compound, symmetry, functional, remark, magnetic moment per formula unit [μB]
Mn3CoSe4, "P-43m, #215", HSE06 hybrid DFT, not the ground state; doubtful, 12.0
Ti3InO, "Pm-3m, #221", HSE06 hybrid DFT, -, 3.58
Sr2Mn2SnGe, "Imma, #74", optB88-vdW, not the ground state, 7.10
InGe2Se, P-3m1, HSE06+D3, -, 0.00
rock salt calcia, -, r²SCAN+rVV10, -, 0.00
AlVO3, "R3c, #161", DFT-LDA, -, 2.0
cubic BaZrO3, Pm-3m, HSE06 hybrid DFT, -, 0.00
Y3Ir2, P4/mbm, r2SCAN meta-GGA, -, 0.00
NiAs-type IrSn, -, r2SCAN meta-GGA, -, 0.00
TiMoP2, "Imm2, #44", r2SCAN meta-GGA, -, 0.00
CoPt3, Cmmm, DFT (PBEsol), -, 2.83
Na2CoIrS4, "C2/m, #12", r²SCAN+rVV10, -, 0.00
Fe8Hg, "I4/mmm, #139", vdW-DF2, another spin order may be lower, 19.15
LiEuGaS3, C2/m, r2SCAN meta-GGA, the magnetic order is undecided, 7.00
ScCrO3, Pnma, HSE06 hybrid DFT, -, 0.00
Cu2AlBTe4, "I-4, #82", HSE06 hybrid DFT, -, 0.00